r2SCAN predicts that YCu4Si3 (P4/mmm) has a ħω_p of 6.05 eV, a Fermi velocity vF (rms) of 8.37 ×10⁵ m/s, an interconnect figure of merit ρλ of 11.9 ×10⁻¹⁶ Ω m², a lowest Drude plasma frequency of 5.27 eV, a Drude plasma energy (maximum over directions) of 6.40 eV and a ρλ along the most favorable axis of 10.8 ×10⁻¹⁶ Ω m². r2SCAN gives C1 S1 Te2 Y4 (P2/m) a ħω_p of 2.65 eV, a Fermi velocity vF (rms) of 4.33 ×10⁵ m/s, an interconnect figure of merit ρλ of 32.7 ×10⁻¹⁶ Ω m², a lowest Drude plasma frequency of 1.71 eV, a Drude plasma energy (maximum over directions) of 3.13 eV and a ρλ along the most favorable axis of 24.1 ×10⁻¹⁶ Ω m². r2SCAN gives Cu1 Fe1 Ge1 (P4/nmm) a ħω_p of 5.89 eV, a Fermi velocity vF (rms) of 6.06 ×10⁵ m/s, an interconnect figure of merit ρλ of 9.59 ×10⁻¹⁶ Ω m², a lowest Drude plasma frequency of 5.45 eV, a Drude plasma energy (maximum over directions) of 6.10 eV and a ρλ along the most favorable axis of 8.68 ×10⁻¹⁶ Ω m². r2SCAN predicts that YPdPt4 (P-6m2) has a ħω_p of 4.95 eV, a Fermi velocity vF (rms) of 5.14 ×10⁵ m/s, an interconnect figure of merit ρλ of 11.0 ×10⁻¹⁶ Ω m², a lowest Drude plasma frequency of 4.43 eV, a Drude plasma energy (maximum over directions) of 5.85 eV and a ρλ along the most favorable axis of 7.43 ×10⁻¹⁶ Ω m². r²SCAN+rVV10 predicts that Br1 Ni1 Se2 (C2/m) has a ħω_p of 2.07 eV, a Fermi velocity vF (rms) of 3.02 ×10⁵ m/s, an interconnect figure of merit ρλ of 37.0 ×10⁻¹⁶ Ω m², a lowest Drude plasma frequency of 0.70 eV, a Drude plasma energy (maximum over directions) of 2.79 eV and a ρλ along the most favorable axis of 20.3 ×10⁻¹⁶ Ω m². r2SCAN gives Ga3 Ni2 Sr1 (Cmcm) a ħω_p of 3.53 eV, a Fermi velocity vF (rms) of 4.17 ×10⁵ m/s, an interconnect figure of merit ρλ of 18.2 ×10⁻¹⁶ Ω m², a lowest Drude plasma frequency of 3.36 eV, a Drude plasma energy (maximum over directions) of 3.66 eV and a ρλ along the most favorable axis of 16.9 ×10⁻¹⁶ Ω m². r2SCAN gives La2Ir4ZnSb3 (P-4m2) a ħω_p of 3.12 eV, a Fermi velocity vF (rms) of 4.33 ×10⁵ m/s, an interconnect figure of merit ρλ of 23.3 ×10⁻¹⁶ Ω m², a lowest Drude plasma frequency of 2.10 eV, a Drude plasma energy (maximum over directions) of 3.52 eV and a ρλ along the most favorable axis of 18.4 ×10⁻¹⁶ Ω m². r2SCAN gives Ca1 Ga2 In6 (C2/m) a ħω_p of 5.90 eV, a Fermi velocity vF (rms) of 9.34 ×10⁵ m/s, an interconnect figure of merit ρλ of 14.3 ×10⁻¹⁶ Ω m², a lowest Drude plasma frequency of 4.50 eV, a Drude plasma energy (maximum over directions) of 6.63 eV and a ρλ along the most favorable axis of 11.8 ×10⁻¹⁶ Ω m². r2SCAN gives As1 Bi1 Ni1 (P21/c) a ħω_p of 4.12 eV, a Fermi velocity vF (rms) of 5.52 ×10⁵ m/s, an interconnect figure of merit ρλ of 16.9 ×10⁻¹⁶ Ω m², a lowest Drude plasma frequency of 3.93 eV, a Drude plasma energy (maximum over directions) of 4.29 eV and a ρλ along the most favorable axis of 16.0 ×10⁻¹⁶ Ω m². r2SCAN predicts that B1 Si2 Ti6 (P-62m) has a ħω_p of 2.99 eV, a Fermi velocity vF (rms) of 3.18 ×10⁵ m/s, an interconnect figure of merit ρλ of 17.6 ×10⁻¹⁶ Ω m², a lowest Drude plasma frequency of 1.86 eV, a Drude plasma energy (maximum over directions) of 4.46 eV and a ρλ along the most favorable axis of 7.99 ×10⁻¹⁶ Ω m². r2SCAN predicts that Br1 La3 N2 (P63/mmc) has a ħω_p of 2.87 eV, a Fermi velocity vF (rms) of 4.24 ×10⁵ m/s, an interconnect figure of merit ρλ of 26.1 ×10⁻¹⁶ Ω m², a lowest Drude plasma frequency of 0.61 eV, a Drude plasma energy (maximum over directions) of 3.48 eV and a ρλ along the most favorable axis of 17.7 ×10⁻¹⁶ Ω m². r2SCAN predicts that Ni1 Sr8 (Fm-3m) has a ħω_p of 2.71 eV, a Fermi velocity vF (rms) of 4.87 ×10⁵ m/s, an interconnect figure of merit ρλ of 34.2 ×10⁻¹⁶ Ω m² and a transport spin polarisation of 17 %. r2SCAN gives Ge1 Hf1 Rh5 (P4/mmm) a ħω_p of 4.80 eV, a Fermi velocity vF (rms) of 4.35 ×10⁵ m/s, an interconnect figure of merit ρλ of 10.1 ×10⁻¹⁶ Ω m², a lowest Drude plasma frequency of 4.74 eV, a Drude plasma energy (maximum over directions) of 4.83 eV and a ρλ along the most favorable axis of 9.95 ×10⁻¹⁶ Ω m². r2SCAN gives Ga2 Rh3 Ti3 (R3m) a ħω_p of 0.80 eV, a Fermi velocity vF (rms) of 1.59 ×10⁵ m/s, an interconnect figure of merit ρλ of 161 ×10⁻¹⁶ Ω m², a lowest Drude plasma frequency of 0.72 eV, a Drude plasma energy (maximum over directions) of 0.94 eV and a ρλ along the most favorable axis of 129 ×10⁻¹⁶ Ω m². r2SCAN predicts that Am3 O16 Sr1 V4 (P-4m2) has a ħω_p of 0.51 eV, a Fermi velocity vF (rms) of 0.55 ×10⁵ m/s, an interconnect figure of merit ρλ of 114 ×10⁻¹⁶ Ω m², a lowest Drude plasma frequency of 0.34 eV, a Drude plasma energy (maximum over directions) of 0.57 eV and a ρλ along the most favorable axis of 95.3 ×10⁻¹⁶ Ω m². r2SCAN predicts that La3 Ni2 (C2/m) has a ħω_p of 2.63 eV, a Fermi velocity vF (rms) of 3.00 ×10⁵ m/s, an interconnect figure of merit ρλ of 22.9 ×10⁻¹⁶ Ω m², a lowest Drude plasma frequency of 2.17 eV, a Drude plasma energy (maximum over directions) of 3.15 eV and a ρλ along the most favorable axis of 16.6 ×10⁻¹⁶ Ω m². r2SCAN predicts that Fe1 Ga2 Ni1 Rh4 (P4/mmm) has a ħω_p of 4.40 eV, a Fermi velocity vF (rms) of 3.94 ×10⁵ m/s, an interconnect figure of merit ρλ of 16.4 ×10⁻¹⁶ Ω m², a lowest Drude plasma frequency of 4.19 eV, a Drude plasma energy (maximum over directions) of 4.51 eV and a ρλ along the most favorable axis of 14.4 ×10⁻¹⁶ Ω m². r2SCAN gives Hf2Ni6Ge (P-3m1) a ħω_p of 3.26 eV, a Fermi velocity vF (rms) of 2.99 ×10⁵ m/s, an interconnect figure of merit ρλ of 15.6 ×10⁻¹⁶ Ω m², a lowest Drude plasma frequency of 2.87 eV, a Drude plasma energy (maximum over directions) of 3.93 eV and a ρλ along the most favorable axis of 13.5 ×10⁻¹⁶ Ω m². r2SCAN predicts that Ag3 Sr2 Zn1 (Fmmm) has a ħω_p of 4.85 eV, a Fermi velocity vF (rms) of 6.77 ×10⁵ m/s, an interconnect figure of merit ρλ of 15.3 ×10⁻¹⁶ Ω m², a lowest Drude plasma frequency of 4.21 eV, a Drude plasma energy (maximum over directions) of 5.23 eV and a ρλ along the most favorable axis of 13.2 ×10⁻¹⁶ Ω m². r2SCAN gives Ga1 Pt3 Ti2 (P2/m) a ħω_p of 3.25 eV, a Fermi velocity vF (rms) of 4.51 ×10⁵ m/s, an interconnect figure of merit ρλ of 23.1 ×10⁻¹⁶ Ω m², a lowest Drude plasma frequency of 1.76 eV, a Drude plasma energy (maximum over directions) of 4.17 eV and a ρλ along the most favorable axis of 15.2 ×10⁻¹⁶ Ω m². r2SCAN predicts that C1 Co1 Fe1 Ge2 La2 (Cm) has a ħω_p of 1.54 eV, a Fermi velocity vF (rms) of 2.33 ×10⁵ m/s, an interconnect figure of merit ρλ of 51.6 ×10⁻¹⁶ Ω m², a lowest Drude plasma frequency of 1.23 eV, a Drude plasma energy (maximum over directions) of 1.83 eV and a ρλ along the most favorable axis of 39.3 ×10⁻¹⁶ Ω m². r2SCAN predicts that Ba5Sr4Ca3 (P-1) has a ħω_p of 1.49 eV, a Fermi velocity vF (rms) of 2.74 ×10⁵ m/s, an interconnect figure of merit ρλ of 66.6 ×10⁻¹⁶ Ω m², a lowest Drude plasma frequency of 1.33 eV, a Drude plasma energy (maximum over directions) of 1.68 eV and a ρλ along the most favorable axis of 52.8 ×10⁻¹⁶ Ω m². r2SCAN gives hexagonal Laves phase TaCr2 a ħω_p of 3.18 eV, a Fermi velocity vF (rms) of 2.62 ×10⁵ m/s, an interconnect figure of merit ρλ of 13.6 ×10⁻¹⁶ Ω m², a lowest Drude plasma frequency of 3.08 eV, a Drude plasma energy (maximum over directions) of 3.35 eV and a ρλ along the most favorable axis of 11.0 ×10⁻¹⁶ Ω m². r2SCAN gives Co2Ta9S6 (P-62m) a ħω_p of 1.16 eV, a Fermi velocity vF (rms) of 1.58 ×10⁵ m/s, an interconnect figure of merit ρλ of 63.3 ×10⁻¹⁶ Ω m², a lowest Drude plasma frequency of 0.95 eV, a Drude plasma energy (maximum over directions) of 1.49 eV and a ρλ along the most favorable axis of 38.3 ×10⁻¹⁶ Ω m².